With EV93, we obtain for corundum-type In₂O₃ (ε = -4.5% along [11̄00], all other strain components zero) a mean electron effective mass of 0.21 m_e. When unstrained In2O3 (cubic, Ia-3) is measured, the electron mass is 0.3 m_e.
With r2SCAN, we obtain for AlO₃Pm in R3̄c a volume of 10.5 Å³/atom.
With HSE06, we obtain for an In-on-Ga antisite in a-O₀.₅₇₁₄In₀.₁₄₂₉Ga₀.₁₄₂₉Zn₀.₁₄₂₉ (remark: this method failed its lab check; a learned potential made the glass) a standard deviation over sites of the transition level above valence band (+1/0) of 0.23 eV.
With rSCAN, we obtain for CaRh3Ge2 in P6/mmm (-3% uniaxial strain along [0001], other dimensions held) a theoretical band gap of 0.00 eV.
With r2SCAN, we obtain for FeIr₄Mn₃ in Pmmm an interband ε2 (0.5 eV) of 42, an interband ε2 (0.75 eV) of 34, an interband ε2 (1 eV) of 32, an interband ε2 (1.25 eV) of 37, an interband ε2 (1.5 eV) of 41 and an interband ε2 (2 eV) of 47.
Calculations on Ir₂Ti₃Zn₂ in Cmmm with r2SCAN yield a net magnetic moment of 0.00 μB/atom.
With r²SCAN+rVV10, we obtain for cubic NdCd(110) on an orthorhombic KAs(001) substrate a shortest distance across of 2.82 Å and an interface dipole of 1.99 eV.
With DD-RSH-CAM, we obtain for a missing O atom in O₄ScV in Cmcm (at (0, 0.24, 0.04), Wyckoff 8f) (remark: further charges may be stable) a transition level above valence band (+2/+1) of 2.25 eV and a transition level below conduction band (+2/+1) of 4.00 eV.
Calculations on Ca₂Cs₂F₇Rb in I4/mmm with r2SCAN yield an energy above hull of 7 meV/atom, a cohesive energy of 4.62 eV/atom and a density of 3.95 g/cm³.
Calculations on chalcopyrite N₂SnZn (600 K) with r2SCAN yield a cubic forces at classical thermal displacements percent of harmonic of 23, a four phonon percent of heat carrying phonons scattering of 13 and a tunnelling percent of conductivity of 2.
Calculations on C₄Nb₃Zr in Cmmm with BLYP yield a volume of 12.1 Å³/atom.
Calculations on Ge₃PtV₁₂ in Pmmm with r2SCAN yield a theoretical band gap of 0.00 eV.
Calculations on Rb2NpPuSe4 in P2/m with r²SCAN+rVV10 yield an effective density of valence states at 300 K of 3.1e+19 per cm³, a distance to the next valence band of its spin of 0.30 eV and a distance to the valence top of the other spin of 1.74 eV.
Calculations on Mo₂Se₄Te₂W in P3m1 with r²SCAN+rVV10 yield an electrons per atom (filled shells, W 5d) of 5.0, a band centre from the valence band top (filled shells, W 5d) of -3.34 eV, an electrons per atom (filled shells, Mo 4d) of 5.3, a band centre from the valence band top (filled shells, Mo 4d) of -2.77 eV, an electrons per atom (filled shells, Te 5s) of 1.8 and a band centre from the valence band top (filled shells, Te 5s) of -11.32 eV.
With r2SCAN, we obtain for Ge₃In₆Pt₅Y₇ in P6̄ a mean Bader charge (Y) of 1.72 e, a mean Bader charge (Pt) of -1.72 e, a mean Bader charge (In) of -0.12 e and a mean Bader charge (Ge) of -0.91 e.
With r2SCAN, we obtain for In₂NNi₆ in P4/mmm a reflectance (450 nm) of 40 %, a reflectance (550 nm) of 45 %, a reflectance (633 nm) of 49 % and a reflectance (650 nm) of 49 %.
Calculations on Co₄TaZn in F4̄3m with r2SCAN yield a permittivity at 633 nm (ε1) of -3.4 and a permittivity at 633 nm (ε2) of 24.
Calculations on amorphous As46Te54 with r²SCAN+rVV10 (remark: a learned potential made the glass) yield a harmonic heat capacity (500 K) of 0.238 J/(g K) and a harmonic heat capacity (600 K) of 0.239 J/(g K).
With EAM (force field), we obtain for Fe2PtPd in Cmmm a lowest optical phonon at the zone centre (negative if imaginary) of 52.00 cm⁻¹.
With r2SCAN, we obtain for ClO₂SrTl in P2₁/m a field gradient Vzz (Cl) of 4.50 ×10²¹ V/m², a field gradient's asymmetry (Cl) of 0.26, a quadrupole coupling size (Cl) of 8.88 MHz and a highest NQR line (Cl) of 4.49 MHz.
Calculations on CeF₄Rb in Pnma with r²SCAN+U yield a distance to the next valence band of its spin of 0.00 eV.
With r2SCAN, we obtain for ZrCrB in P4/nmm a hydrostatic bulk modulus of 177 GPa.
With r²SCAN + SOC, we obtain for Ca₃Sb₄Sr₂ in P2₁/c (remark: The undoped crystal's own electrons and holes change the coefficient by 10 μV/K or more up to 10¹⁸ per cm³ at 300 K, up to 10²⁰ at 600 K and up to 10²⁰ at 900 K, and the second set's often at heavier doping and lower temperature too. Those values, of which some even have their sign reversed, hang on the gap, and on giving electrons and holes the same relaxation time. r2SCAN usually makes a gap too narrow. HSE06 gives these bands a gap of 0.52 eV) a undoped Seebeck coefficient with scattering by density of states (300 K) of 386 μV/K, a undoped Seebeck coefficient with scattering by density of states (600 K) of 106 μV/K and a undoped Seebeck coefficient with scattering by density of states (900 K) of -17 μV/K.
Calculations on holes in CuRhO2 in P63/mmc with HSE06 + SOC yield a highest power factor over relaxation time (300 K) of 24 ×10¹⁰ W/(m K² s), a highest power factor over relaxation time (600 K) of 55 ×10¹⁰ W/(m K² s) and a highest power factor over relaxation time (900 K) of 76 ×10¹⁰ W/(m K² s).